{"formula": "SrLaFeO4", "sg": "I4mm, No. 107", "xc": "DFT (PBE)", "magnetic polarisation J (μ_0M) from DFT-PBE [T]": 0.00}